Simulation summary

AgPdV2S4 (P-3m1) was studied in r2SCAN, where its first-neighbor distance r(Pd–S) equals 2.28 angstrom, its first-neighbor distance r(V–S) equals 2.34 angstrom and its first-neighbor distance r(Ag–S) equals 2.40 angstrom.
LaAg3Zn2 (Cmcm) was studied in r2SCAN, where its first-neighbor distance r(Ag–Zn) equals 2.59 angstrom and its first-neighbor distance r(La–Ag) equals 3.26 angstrom.
PSeAt (P2_1/c) was studied in r2SCAN+rVV10, where its first-neighbor distance r(P–Se) equals 2.29 angstrom and its first-neighbor distance r(P–At) equals 2.65 angstrom.
AgZrSnS4 (Imma) was studied in r2SCAN, where its first-neighbor distance r(Ag–S) equals 2.53 angstrom, its first-neighbor distance r(Zr–S) equals 2.56 angstrom and its first-neighbor distance r(Sn–S) equals 2.67 angstrom.
Within r2SCAN, La5Zn2Sn (I4/mcm) is found to have a first-neighbor distance r(La–Zn) of 3.16 angstrom and a first-neighbor distance r(La–Sn) of 3.33 angstrom.
PaH2Te (Pmmn) was studied in r2SCAN, where its first-neighbor distance r(Pa–H) equals 2.22 angstrom and its first-neighbor distance r(H–Te) equals 2.80 angstrom.
Within r2SCAN+rVV10, Ba6BiP2Br3 (C2/m) is found to have a first-neighbor distance r(Ba–P) of 3.18 angstrom, a first-neighbor distance r(Ba–Bi) of 3.37 angstrom and a first-neighbor distance r(Ba–Br) of 3.41 angstrom.
Within r2SCAN, HfCu2Zn (Fm-3m) is found to have a first-neighbor distance r(Cu–Zn) of 2.65 angstrom and a first-neighbor distance r(Hf–Cu) of 2.65 angstrom.
Cs2CaEuSb2 (P-4m2) was studied in r2SCAN+rVV10, where its first-neighbor distance r(Ca–Sb) equals 3.21 angstrom, its first-neighbor distance r(Eu–Sb) equals 3.21 angstrom and its first-neighbor distance r(Cs–Sb) equals 3.87 angstrom.
Ca5Mg (Cmmm) was studied in r2SCAN, where its first-neighbor distance r(Ca–Mg) equals 3.68 angstrom and its closest Ca–Ca contact distance equals 3.72 angstrom.
Within r2SCAN+rVV10, C6H8ClN3O5 (P-1) is found to have a first-neighbor distance r(H–O) of 0.97 angstrom, a first-neighbor distance r(H–N) of 1.02 angstrom, a first-neighbor distance r(C–H) of 1.08 angstrom, a closest N–N contact distance of 1.31 angstrom, a first-neighbor distance r(C–N) of 1.36 angstrom and a first-neighbor distance r(O–Cl) of 1.44 angstrom.
Rb6GeCl8 (R-3) was studied in r2SCAN+rVV10, where its first-neighbor distance r(Ge–Cl) equals 2.70 angstrom and its first-neighbor distance r(Rb–Cl) equals 3.24 angstrom.
TaO2Br (Cmcm) was studied in r2SCAN+rVV10, where its first-neighbor distance r(Ta–O) equals 1.92 angstrom and its first-neighbor distance r(Ta–Br) equals 2.76 angstrom.
Zr4V4Ni3Ru (Amm2) was studied in r2SCAN, where its closest Ni–Ni contact distance equals 2.46 angstrom, its first-neighbor distance r(V–Ni) equals 2.46 angstrom, its first-neighbor distance r(V–Ru) equals 2.50 angstrom and its first-neighbor distance r(Zr–Ni) equals 2.93 angstrom.
Within r2SCAN+rVV10, Cs2HgO2 (I4/mmm) is found to have a first-neighbor distance r(Hg–O) of 1.96 angstrom and a first-neighbor distance r(Cs–O) of 2.90 angstrom.
CrTa6C3S6 (C2/m) was studied in r2SCAN, where its first-neighbor distance r(Ta–C) equals 2.21 angstrom and its first-neighbor distance r(Cr–S) equals 2.43 angstrom.
Ba2NiRhIn4 (Amm2) was studied in r2SCAN, where its first-neighbor distance r(Ni–In) equals 2.69 angstrom, its first-neighbor distance r(Rh–In) equals 2.79 angstrom, its first-neighbor distance r(Ba–Rh) equals 3.07 angstrom and its first-neighbor distance r(Ba–Ni) equals 3.11 angstrom.
Nb2CoB2 (Cmmm) was studied in r2SCAN, where its closest B–B contact distance equals 1.80 angstrom, its first-neighbor distance r(Co–B) equals 2.37 angstrom and its first-neighbor distance r(Nb–B) equals 2.39 angstrom.
PdF2 (P21/c) was studied in r2SCAN+rVV10, where its first-neighbor distance r(Pd–F) equals 1.98 angstrom.
Within r2SCAN, ordered Au3In0.75Ga0.25 (P4/mmm) is found to have a closest Au–Au contact distance of 2.87 angstrom, a first-neighbor distance r(Au–Ga) of 2.87 angstrom and a first-neighbor distance r(Au–In) of 2.96 angstrom.
Within r2SCAN, Hf2RuAl3 (P63/mmc) is found to have a first-neighbor distance r(Ru–Al) of 2.60 angstrom and a first-neighbor distance r(Hf–Al) of 2.99 angstrom.
C9H11FN2O5 (P2_1) was studied in r2SCAN+rVV10, where its first-neighbor distance r(H–O) equals 0.98 angstrom, its first-neighbor distance r(H–N) equals 1.03 angstrom, its first-neighbor distance r(C–H) equals 1.08 angstrom, its first-neighbor distance r(C–O) equals 1.22 angstrom, its first-neighbor distance r(C–N) equals 1.36 angstrom and its first-neighbor distance r(C–F) equals 1.41 angstrom.
Sc4MgSb5 (Immm) was studied in r2SCAN+rVV10, where its first-neighbor distance r(Sc–Sb) equals 2.91 angstrom and its first-neighbor distance r(Mg–Sb) equals 2.93 angstrom.
Within r2SCAN, Fe2Rh3Si (Cmmm) is found to have a first-neighbor distance r(Rh–Si) of 2.48 angstrom and a first-neighbor distance r(Fe–Rh) of 2.52 angstrom.